Simulation summary

GeSbTe$_3$ (space group R$\bar{3}$), hole carriers by r²SCAN + SOC (remark: The undoped crystal's own electrons and holes change the coefficient by 10 μV/K or more up to 10¹⁸ per cm³ at 300 K, up to 10¹⁹ at 600 K and up to 10²⁰ at 900 K, and the second set's often at heavier doping and lower temperature too. Those values, of which some even have their sign reversed, hang on the gap, and on giving electrons and holes the same relaxation time. r2SCAN usually makes a gap too narrow. HSE06 gives these bands a gap of 0.34 eV) -> Seebeck coefficient (1e+18 cm⁻³ doping, 900 K) -46 uV/K, Seebeck coefficient (1e+19 cm⁻³ doping, 900 K) 87 uV/K, Seebeck coefficient (1e+20 cm⁻³ doping, 900 K) 235 uV/K, Seebeck coefficient (1e+21 cm⁻³ doping, 900 K) 79 uV/K
chalcopyrite magnesium silicon phosphide (space group I$\bar{4}$2d), hole carriers by HSE06 + SOC -> Seebeck coefficient (1e+18 cm⁻³ doping, 900 K) 738 uV/K, Seebeck coefficient (1e+19 cm⁻³ doping, 900 K) 540 uV/K, Seebeck coefficient (1e+20 cm⁻³ doping, 900 K) 349 uV/K, Seebeck coefficient (1e+21 cm⁻³ doping, 900 K) 176 uV/K
sodium aurate (NaAuO$_2$) (space group Cmcm), hole carriers by r²SCAN + SOC -> Seebeck coefficient (1e+18 cm⁻³ doping, 900 K) 813 uV/K, Seebeck coefficient (1e+19 cm⁻³ doping, 900 K) 620 uV/K, Seebeck coefficient (1e+20 cm⁻³ doping, 900 K) 423 uV/K, Seebeck coefficient (1e+21 cm⁻³ doping, 900 K) 233 uV/K
Ca$_2$BiVO$_6$ (space group Cmc2$_1$), hole carriers by HSE06 + SOC -> Seebeck coefficient (1e+18 cm⁻³ doping, 900 K) 772 uV/K, Seebeck coefficient (1e+19 cm⁻³ doping, 900 K) 574 uV/K, Seebeck coefficient (1e+20 cm⁻³ doping, 900 K) 375 uV/K, Seebeck coefficient (1e+21 cm⁻³ doping, 900 K) 171 uV/K
Y$_4$C$_3$ (space group I$\bar{4}$3d), conduction electrons by r²SCAN + SOC (remark: The undoped crystal's own electrons and holes change the coefficient by 10 μV/K or more up to 10¹⁸ per cm³ at 900 K, and the second set's often at heavier doping and lower temperature too. Those values hang on the gap, and on giving electrons and holes the same relaxation time. r2SCAN usually makes a gap too narrow. HSE06 gives these bands a gap of 1.13 eV) -> Seebeck coefficient (1e+18 cm⁻³ doping, 900 K) -233 uV/K, Seebeck coefficient (1e+19 cm⁻³ doping, 900 K) -426 uV/K, Seebeck coefficient (1e+20 cm⁻³ doping, 900 K) -247 uV/K, Seebeck coefficient (1e+21 cm⁻³ doping, 900 K) -111 uV/K
RbZn(HSeO$_3$)$_2$Br (space group P2/c), hole carriers by r²SCAN + SOC -> Seebeck coefficient (1e+18 cm⁻³ doping, 900 K) 755 uV/K, Seebeck coefficient (1e+19 cm⁻³ doping, 900 K) 556 uV/K, Seebeck coefficient (1e+20 cm⁻³ doping, 900 K) 358 uV/K, Seebeck coefficient (1e+21 cm⁻³ doping, 900 K) 157 uV/K
CsDyS$_2$ (space group R$\bar{3}$m), conduction electrons by r²SCAN + SOC -> Seebeck coefficient (1e+18 cm⁻³ doping, 900 K) -657 uV/K, Seebeck coefficient (1e+19 cm⁻³ doping, 900 K) -459 uV/K, Seebeck coefficient (1e+20 cm⁻³ doping, 900 K) -265 uV/K, Seebeck coefficient (1e+21 cm⁻³ doping, 900 K) -101 uV/K
Zn$_2$SnS$_4$ (space group I$\bar{4}$2m), hole carriers by HSE06 + SOC -> Seebeck coefficient (1e+18 cm⁻³ doping, 900 K) 768 uV/K, Seebeck coefficient (1e+19 cm⁻³ doping, 900 K) 569 uV/K, Seebeck coefficient (1e+20 cm⁻³ doping, 900 K) 372 uV/K, Seebeck coefficient (1e+21 cm⁻³ doping, 900 K) 186 uV/K
Ca$_2$MgBiN (space group P4/mmm), conduction electrons by r²SCAN + SOC (remark: The undoped crystal's own electrons and holes change the coefficient by 10 μV/K or more up to 10¹⁹ per cm³ at 300 K, up to 10¹⁹ at 600 K and up to 10²⁰ at 900 K, and the second set's often at heavier doping and lower temperature too. Those values, of which some even have their sign reversed, hang on the overlap, and on giving electrons and holes the same relaxation time. r2SCAN can close a real gap. HSE06 gives these bands no gap) -> Seebeck coefficient (1e+18 cm⁻³ doping, 900 K) 0 uV/K, Seebeck coefficient (1e+19 cm⁻³ doping, 900 K) -8 uV/K, Seebeck coefficient (1e+20 cm⁻³ doping, 900 K) -72 uV/K
Cs$_2$Al$_2$O(AsO$_4$)$_2$ (space group P$\bar{1}$), conduction electrons by r²SCAN + SOC -> Seebeck coefficient (1e+18 cm⁻³ doping, 900 K) -545 uV/K, Seebeck coefficient (1e+19 cm⁻³ doping, 900 K) -348 uV/K, Seebeck coefficient (1e+20 cm⁻³ doping, 900 K) -164 uV/K
In$_2$GeS$_4$ (space group C2/m), hole carriers by r²SCAN + SOC (remark: The undoped crystal's own electrons and holes change the coefficient by 10 μV/K or more up to 10¹⁹ per cm³ at 900 K, and the second set's often at heavier doping and lower temperature too. Those values hang on the gap, and on giving electrons and holes the same relaxation time. r2SCAN usually makes a gap too narrow. HSE06 gives these bands a gap of 1.15 eV) -> Seebeck coefficient (1e+18 cm⁻³ doping, 900 K) 171 uV/K, Seebeck coefficient (1e+19 cm⁻³ doping, 900 K) 467 uV/K, Seebeck coefficient (1e+20 cm⁻³ doping, 900 K) 293 uV/K, Seebeck coefficient (1e+21 cm⁻³ doping, 900 K) 116 uV/K
GeAs$_2$Se$_4$ (space group R$\bar{3}$m), hole carriers by r²SCAN + SOC (remark: The undoped crystal's own electrons and holes change the coefficient by 10 μV/K or more up to 10¹⁸ per cm³ at 600 K and up to 10¹⁹ at 900 K, and the second set's often at heavier doping and lower temperature too. Those values, of which some even have their sign reversed, hang on the gap, and on giving electrons and holes the same relaxation time. r2SCAN usually makes a gap too narrow. HSE06 gives these bands a gap of 0.75 eV) -> Seebeck coefficient (1e+19 cm⁻³ doping, 900 K) 294 uV/K, Seebeck coefficient (1e+20 cm⁻³ doping, 900 K) 327 uV/K, Seebeck coefficient (1e+21 cm⁻³ doping, 900 K) 146 uV/K
AgMgGaSe$_3$ (space group Cm), hole carriers by r²SCAN + SOC (remark: The undoped crystal's own electrons and holes change the coefficient by 10 μV/K or more up to 10¹⁹ per cm³ at 900 K, and the second set's often at heavier doping and lower temperature too. Those values hang on the gap, and on giving electrons and holes the same relaxation time. r2SCAN usually makes a gap too narrow. HSE06 gives these bands a gap of 1.30 eV) -> Seebeck coefficient (1e+18 cm⁻³ doping, 900 K) 202 uV/K, Seebeck coefficient (1e+19 cm⁻³ doping, 900 K) 483 uV/K, Seebeck coefficient (1e+20 cm⁻³ doping, 900 K) 295 uV/K, Seebeck coefficient (1e+21 cm⁻³ doping, 900 K) 104 uV/K
θ-tantalum mononitride, conduction electrons by HSE06 + SOC -> Seebeck coefficient (1e+18 cm⁻³ doping, 900 K) 50 uV/K, Seebeck coefficient (1e+19 cm⁻³ doping, 900 K) 40 uV/K, Seebeck coefficient (1e+20 cm⁻³ doping, 900 K) -52 uV/K, Seebeck coefficient (1e+21 cm⁻³ doping, 900 K) -102 uV/K
In2Se2S (space group I41md), electrons by HSE06 + SOC -> Seebeck coefficient (1e+18 cm⁻³ doping, 900 K) -461 uV/K, Seebeck coefficient (1e+19 cm⁻³ doping, 900 K) -267 uV/K, Seebeck coefficient (1e+20 cm⁻³ doping, 900 K) -106 uV/K
half-Heusler ZrRhBi, conduction electrons by r²SCAN + SOC (remark: The undoped crystal's own electrons and holes change the coefficient by 10 μV/K or more up to 10¹⁸ per cm³ at 900 K, and the second set's often at heavier doping and lower temperature too. Those values hang on the gap, and on giving electrons and holes the same relaxation time. HSE06 gives these bands a gap of 1.25 eV) -> Seebeck coefficient (1e+18 cm⁻³ doping, 900 K) -447 uV/K, Seebeck coefficient (1e+19 cm⁻³ doping, 900 K) -600 uV/K, Seebeck coefficient (1e+20 cm⁻³ doping, 900 K) -408 uV/K, Seebeck coefficient (1e+21 cm⁻³ doping, 900 K) -213 uV/K
Sr2AlSiP (space group P21/m), holes by r²SCAN + SOC (remark: The undoped crystal's own electrons and holes change the coefficient by 10 μV/K or more up to 10¹⁸ per cm³ at 600 K and up to 10¹⁹ at 900 K, and the second set's often at heavier doping and lower temperature too. Those values hang on the gap, and on giving electrons and holes the same relaxation time. r2SCAN usually makes a gap too narrow. HSE06 gives these bands a gap of 0.73 eV) -> Seebeck coefficient (1e+18 cm⁻³ doping, 900 K) 75 uV/K, Seebeck coefficient (1e+19 cm⁻³ doping, 900 K) 198 uV/K, Seebeck coefficient (1e+20 cm⁻³ doping, 900 K) 190 uV/K, Seebeck coefficient (1e+21 cm⁻³ doping, 900 K) 60 uV/K
SrCuScSe$_3$ (space group P2$_1$/m), conduction electrons by r²SCAN + SOC (remark: The undoped crystal's own electrons and holes change the coefficient by 10 μV/K or more up to 10¹⁸ per cm³ at 600 K and up to 10¹⁹ at 900 K, and the second set's often at heavier doping and lower temperature too. Those values hang on the gap, and on giving electrons and holes the same relaxation time. r2SCAN usually makes a gap too narrow. HSE06 gives these bands a gap of 1.27 eV) -> Seebeck coefficient (1e+18 cm⁻³ doping, 900 K) -168 uV/K, Seebeck coefficient (1e+19 cm⁻³ doping, 900 K) -336 uV/K, Seebeck coefficient (1e+20 cm⁻³ doping, 900 K) -211 uV/K, Seebeck coefficient (1e+21 cm⁻³ doping, 900 K) -56 uV/K
3R-molybdenum ditelluride, hole carriers by r²SCAN + SOC (remark: The undoped crystal's own electrons and holes change the coefficient by 10 μV/K or more up to 10¹⁹ per cm³ at 900 K, and the second set's often at heavier doping and lower temperature too. Those values hang on the gap, and on giving electrons and holes the same relaxation time. r2SCAN usually makes a gap too narrow. HSE06 gives these bands a gap of 1.18 eV) -> Seebeck coefficient (1e+18 cm⁻³ doping, 900 K) 50 uV/K, Seebeck coefficient (1e+19 cm⁻³ doping, 900 K) 503 uV/K, Seebeck coefficient (1e+20 cm⁻³ doping, 900 K) 358 uV/K, Seebeck coefficient (1e+21 cm⁻³ doping, 900 K) 176 uV/K
Ba$_3$Sc$_2$TeO$_9$ (space group P6$_3$mc), conduction electrons by HSE06 + SOC -> Seebeck coefficient (1e+18 cm⁻³ doping, 900 K) -613 uV/K, Seebeck coefficient (1e+19 cm⁻³ doping, 900 K) -416 uV/K, Seebeck coefficient (1e+20 cm⁻³ doping, 900 K) -223 uV/K, Seebeck coefficient (1e+21 cm⁻³ doping, 900 K) -64 uV/K
LiLa$_2$VO$_6$ (space group P$\bar{1}$), conduction electrons by HSE06 + SOC (remark: The electrons are so heavy that they may hop rather than move in bands, which the calculation assumes) -> Seebeck coefficient (1e+18 cm⁻³ doping, 900 K) -840 uV/K, Seebeck coefficient (1e+19 cm⁻³ doping, 900 K) -641 uV/K, Seebeck coefficient (1e+20 cm⁻³ doping, 900 K) -443 uV/K, Seebeck coefficient (1e+21 cm⁻³ doping, 900 K) -242 uV/K
SrZr$_4$(AsO$_4$)$_6$ (space group R$\bar{3}$), conduction electrons by r²SCAN + SOC -> Seebeck coefficient (1e+18 cm⁻³ doping, 900 K) -772 uV/K, Seebeck coefficient (1e+19 cm⁻³ doping, 900 K) -573 uV/K, Seebeck coefficient (1e+20 cm⁻³ doping, 900 K) -375 uV/K, Seebeck coefficient (1e+21 cm⁻³ doping, 900 K) -179 uV/K
ZnWN$_2$ (space group P6$_3$mc), hole carriers by HSE06 + SOC -> Seebeck coefficient (1e+18 cm⁻³ doping, 900 K) -74 uV/K, Seebeck coefficient (1e+19 cm⁻³ doping, 900 K) 82 uV/K, Seebeck coefficient (1e+20 cm⁻³ doping, 900 K) 160 uV/K
MgAl$_2$Te$_3$Se (space group P1), hole carriers by r²SCAN + SOC -> Seebeck coefficient (1e+18 cm⁻³ doping, 900 K) 741 uV/K, Seebeck coefficient (1e+19 cm⁻³ doping, 900 K) 542 uV/K, Seebeck coefficient (1e+20 cm⁻³ doping, 900 K) 347 uV/K, Seebeck coefficient (1e+21 cm⁻³ doping, 900 K) 162 uV/K
Sr$_2$ZnHfS$_5$ (space group Cmc2$_1$), hole carriers by r²SCAN + SOC -> Seebeck coefficient (1e+18 cm⁻³ doping, 900 K) 698 uV/K, Seebeck coefficient (1e+19 cm⁻³ doping, 900 K) 505 uV/K, Seebeck coefficient (1e+20 cm⁻³ doping, 900 K) 310 uV/K, Seebeck coefficient (1e+21 cm⁻³ doping, 900 K) 136 uV/K
BaSn$_2$ (space group P$\bar{3}$m1), hole carriers by HSE06 + SOC -> Seebeck coefficient (1e+18 cm⁻³ doping, 900 K) 0 uV/K, Seebeck coefficient (1e+19 cm⁻³ doping, 900 K) 8 uV/K, Seebeck coefficient (1e+20 cm⁻³ doping, 900 K) 57 uV/K
MgZnTe2 (space group P-4m2), electrons by HSE06 + SOC -> Seebeck coefficient (1e+18 cm⁻³ doping, 900 K) -448 uV/K, Seebeck coefficient (1e+19 cm⁻³ doping, 900 K) -265 uV/K, Seebeck coefficient (1e+20 cm⁻³ doping, 900 K) -146 uV/K
ZnInAlSe$_4$ (space group I$\bar{4}$), hole carriers by r²SCAN + SOC -> Seebeck coefficient (1e+18 cm⁻³ doping, 900 K) 755 uV/K, Seebeck coefficient (1e+19 cm⁻³ doping, 900 K) 557 uV/K, Seebeck coefficient (1e+20 cm⁻³ doping, 900 K) 363 uV/K, Seebeck coefficient (1e+21 cm⁻³ doping, 900 K) 185 uV/K
Rh3DySi2 (space group P6/mmm), electron carriers by r²SCAN + SOC (remark: The undoped crystal's own electrons and holes change the coefficient by 10 μV/K or more up to 10²¹ per cm³ at 300 K, up to 10²¹ at 600 K and up to 10²¹ at 900 K, and the second set's often at heavier doping and lower temperature too. Those values hang on the overlap, and on giving electrons and holes the same relaxation time) -> Seebeck coefficient (1e+18 cm⁻³ doping, 900 K) -6 uV/K, Seebeck coefficient (1e+19 cm⁻³ doping, 900 K) -6 uV/K, Seebeck coefficient (1e+20 cm⁻³ doping, 900 K) -6 uV/K, Seebeck coefficient (1e+21 cm⁻³ doping, 900 K) -8 uV/K
r-boron nitride (space group R3m), conduction electrons by r²SCAN + SOC -> Seebeck coefficient (1e+18 cm⁻³ doping, 900 K) -706 uV/K, Seebeck coefficient (1e+19 cm⁻³ doping, 900 K) -508 uV/K, Seebeck coefficient (1e+20 cm⁻³ doping, 900 K) -312 uV/K, Seebeck coefficient (1e+21 cm⁻³ doping, 900 K) -139 uV/K
Al$_5$C$_3$N (space group P6$_3$mc), conduction electrons by HSE06 + SOC -> Seebeck coefficient (1e+18 cm⁻³ doping, 900 K) -628 uV/K, Seebeck coefficient (1e+19 cm⁻³ doping, 900 K) -430 uV/K, Seebeck coefficient (1e+20 cm⁻³ doping, 900 K) -238 uV/K, Seebeck coefficient (1e+21 cm⁻³ doping, 900 K) -73 uV/K